First-principles data

monoclinic SnGeO4 (P2_1/c, no. 14); DFT-PBEsol; highest zone-centre vibration of the computed cell: 699.1 cm⁻¹; energy of mixing from SnO2 and GeO2 in the Pa-3 structure: -2.555 meV/atom
ZnCdSb4 (Pc); hybrid DFT (HSE06); highest zone-centre vibration of the computed cell: 197.4 cm⁻¹; energy of mixing from ZnSb2 and CdSb2 in the Pna21 structure: 6.338 meV/atom
SrO (P63/mmc); DFT-PBEsol; highest zone-centre vibration of the computed cell: 470.1 cm⁻¹
orthorhombic KIO3 (Pmn2_1, no. 31); DFT (r2SCAN); highest zone-centre vibration of the computed cell: 800.0 cm⁻¹